Simulation summary

Within DFT-r2SCAN, rhombohedral GaAlB2N4 (R3m, rhombohedral) (biaxially strained by -1% in the (0001) plane) is found to have a lattice constant a of 2.839 angstrom, a c-axis lattice parameter of 28.39 angstrom, a ρ_calc of 4.385 g/cc, an average nearest-neighbor distance of 1.659 angstrom, a shortest bond length from Ga to its first coordination sphere of 1.852 angstrom and a distance from Ga to its farthest first-shell neighbor of 1.934 angstrom.

Within r2SCAN+U, CaMn2O2(PO4)2 (Fddd) is found to have a distance to the convex hull of 90 meV per atom and a ρ_calc of 3.91 g/cc.

Within DFT-r2SCAN, a Ti3Sb/CdTe(001) Schottky contact is found to have an interfacial energy per unit area (γ_int) of 0.30 J/m^2.

A missing Nb atom in rhombohedral Li4TaNb3O12 (R3, rhombohedral) (position 3a, x/a = 0, y/b = 0, z/c = 0.86) was studied in r2SCAN with HSE06 band edges (remark: further charges may be stable), where its transition level ε(3+/2+) measured down from the CBM equals 4.85 eV, its transition level ε(2+/0) measured from the VBM equals 1.50 eV and its transition level ε(2+/0) measured down from the CBM equals 3.53 eV.

Within r2SCAN+rVV10, GaSb(110) [F-43m] covered by SiO2(100) [I-42d] is found to have a shortest nearest-neighbor distance across the interface of 1.84 angstrom.

Within MACE-MPA-0 (machine-learned potential), orthorhombic TaMoIr2 (Pmmm, orthorhombic) is found to have a cell volume per atom of 15.6 Å³ per atom.

Within DFT-r2SCAN, triclinic copper tungstate (CuWO4) (P-1, triclinic) (temp. 300 K) is found to have an ω at 50% κ_ph accumulation of 45 cm-1 and an ω at 90% κ_ph accumulation of 177 cm-1.

C6H7NO3S (Pca21) was studied in DFT-HSE06, where its calculated E_g equals 5.52 eV.

Within DFT-PBEsol, trigonal GaAl2AsSb2 (P3m1, trigonal) is found to have a min. optical phonon freq. at Γ (imag. as negative) of 30.94 cm-1, a mean phonon thermal conductivity κ_ph at a temperature of 300 K of 16.28 W/(m·K), a lattice contribution to the thermal conductivity normal to the c axis at room temperature of 18.99 W/(m·K) and a mean κ_lat of the monoisotopic crystal at room temperature of 16.50 W/(m·K).

Conduction electrons in tetragonal Ba3In2O5Cl2 (I4/mmm, tetragonal) was studied in HSE06 + SOC, where its thermoelectric power at 600 K and a carrier density of 1e+18 cm⁻³ equals -455 μV K⁻¹, its thermoelectric power at 600 K and a carrier density of 1e+19 cm⁻³ equals -262 μV K⁻¹ and its thermoelectric power at 600 K and a carrier density of 1e+20 cm⁻³ equals -99 μV K⁻¹.

Within DFT-r2SCAN, Sc3Si on amorphous Al2O3 (remark: a learned potential made the glass) is found to have a work function of the metal surface exposed by separating the interface of 3.126 eV and an unrelaxed W_sep of 3.696 J/m^2.

hexagonal LuNi2Be3 (P6/mmm, hexagonal) was studied in DFT-r2SCAN, where its real part of the dielectric constant at a wavelength of 633 nm equals -5.1 and its ε″(633 nm) equals 11.

Within r2SCAN+rVV10 with HSE06 band edges, a Se antisite on the Te site in monoclinic AgGaTeSe (Cc, monoclinic) (in the growth environment that most promotes this defect) is found to have an energy of defect formation with the Fermi level at the gap centre of 0.04 eV.

Within r2SCAN+rVV10, rhombohedral CsLuS2 (R-3m, rhombohedral) (temp. 300 K) is found to have a lattice contribution to the thermal conductivity along a within one grain of size 100 nm of 3.6 W/(m·K), a lattice contribution to the thermal conductivity along b within one grain of size 100 nm of 3.6 W/(m·K) and an intragranular κ_lat along the c axis (grain size 100 nm) of 1.9 W/(m·K).

rhombohedral Cu6InP3 (R3m, rhombohedral) was studied in r2SCAN+rVV10, where its ρ_calc equals 6.62 g/cc, its formation energy with respect to competing phases equals 107 meV per atom, its atomisation energy per atom equals 3.84 eV per atom and its D(E_F) equals 0.16 per eV per atom.

Within DFT-HSE06, triclinic Bi8In3IrTa3SbO28 (P1, triclinic) is found to have a net magnetization of 0.00 Bohr magnetons per atom.